Formula  Method  Energy change from the start [eV]
Si: the Si(001) surface with 1 As, 1 P, 1 Si and 2 H added, structure b2ad48  DFT (r2SCAN)  -1.04